crystal, symmetry, functional, result
Ag2CuZn, P4mm, r²SCAN+rVV10, cell volume (4 atoms) 58.56 Å³
Ba4Au2O, P2_1/m, DFT-r2SCAN, cell volume 527.8 Å³; number of atoms in the cell 14; volume per atom 37.70 Å³
RnF3, P21/c, PET-MAD-S 1.6+D3(BJ) (machine-learned potential), cell volume 296.8 Å³; number of formula units Z 4
AuAl, Pnma, DFT-r2SCAN, cell volume (Z = 4) 138.1 Å³
FeNi, R-3m, PET-OMat-S (machine-learned potential), cell volume (hexagonal axes) 67.31 Å³; number of formula units Z 3
Ti2Cd4N, P-3m1, DFT-r2SCAN, cell volume 118.9 Å³; number of formula units Z 1; volume per atom 16.98 Å³
Cs2Au2Se3, C2/c, r²SCAN+rVV10, cell volume (Z = 4) 924.6 Å³
cubic SrTiO3, Pm-3m, DFT-r2SCAN, cell volume (5 atoms) 59.65 Å³
LiSbCrO4, P4_322, PBE+U, cell volume 331.2 Å³; number of atoms in the cell 28; volume per atom 11.83 Å³
CsRbH2Te2, Pm, DFT-PBEsol, cell volume 213.1 Å³; number of formula units Z 1
InGa3As2Sb2, Fmm2, PET-MAD-S 1.6 (machine-learned potential), cell volume 868.8 Å³; number of formula units Z 4; volume per atom 27.15 Å³
La2GaAlO6, R-3, DFT-r2SCAN, cell volume (hexagonal axes) 340.2 Å³; number of formula units Z 3; volume per atom 11.34 Å³